formula	symmetry	case	theory	remark	result
SrCa2LaNiFeNb2O12	No. 9	-	HSE06 hybrid DFT	-	calculated minimum direct energy gap 3.44 eV
ZnFeI4	No. 82	-	r2SCAN+U+rVV10	-	electric field gradient V_zz at I -33.0 ×10²¹ V/m²; I quadrupolar asymmetry parameter η_Q 0.83; I quadrupolar coupling magnitude 549 MHz; highest I NQR frequency 149 MHz
KHI2	No. 194	-	r2SCAN meta-GGA	-	atomic volume 46.0 Å^3/atom
CdAs2	No. 98	at a pressure of 4.5 GPa	DFT (PBEsol)	-	lowest zone-center optical phonon frequency (negative if imaginary) 39.97 1/cm
Cd2ZnO3	No. 44	-	r2SCAN + spin-orbit coupling	The undoped crystal's own electrons and holes change the coefficient by 10 μV/K or more up to 10¹⁸ per cm³ at 300 K, up to 10²⁰ at 600 K and up to 10²⁰ at 900 K, and the second set's often at heavier doping and lower temperature too. Those values, of which some even have their sign reversed, hang on the gap, and on giving electrons and holes the same relaxation time. r2SCAN usually makes a gap too narrow. HSE06 gives these bands a gap of 1.25 eV	thermoelectric power of the undoped crystal at 300 K with density-of-states scattering -274 μV/K; thermoelectric power of the undoped crystal at 600 K with density-of-states scattering -118 μV/K; thermoelectric power of the undoped crystal at 900 K with density-of-states scattering -80 μV/K
Ba4Bi2P	No. 12	-	r2SCAN+rVV10	-	number of electrons in occupied 5p states per Ba atom 6.0; barium 5p band centre (filled states only, valence band top at zero) -13.97 eV; number of electrons in occupied 6s states per Bi atom 1.9; bismuth 6s band centre (filled states only, valence band top at zero) -10.08 eV; number of electrons in occupied 6p states per Bi atom 4.6; bismuth 6p band centre (filled states only, valence band top at zero) -1.57 eV
Zr2SiSb3	No. 115	-	r2SCAN meta-GGA	-	incompressibility 101 GPa
Lu2TeSeH2	No. 187	1/1 superlattice	DFT (PBEsol)	-	E_f -1.26 eV atom⁻¹
FeBe2B2	No. 58	-	r2SCAN meta-GGA	-	ρ_calc 3.89 g/cm^3; energy relative to competing phases 309 meV/atom; crystal binding energy relative to isolated atoms 4.81 eV atom⁻¹; DOS at the Fermi level 0.25 per eV per atom
K2Mg2PoO6	No. 12	-	r2SCAN meta-GGA	-	electric field gradient V_zz at K -4.84 ×10²¹ V/m²; K quadrupolar asymmetry parameter η_Q 0.26; K quadrupolar coupling magnitude 7.05 MHz; highest K NQR frequency 3.57 MHz; electric field gradient V_zz at Mg 1.01 ×10²¹ V/m²; Mg quadrupolar asymmetry parameter η_Q 0.32
In7N3As3Sb	Imm2	-1.6% uniaxial strain along [001]	HSE06 hybrid DFT	-	calculated band gap 0.00 eV
SrGa4O7	No. 31	-	r2SCAN meta-GGA	-	max. EO coefficient r_ij 2.39 pm/V; maximum n³r 13.5 pm/V; largest n³r divided by the dielectric constant along the field 1.17 pm/V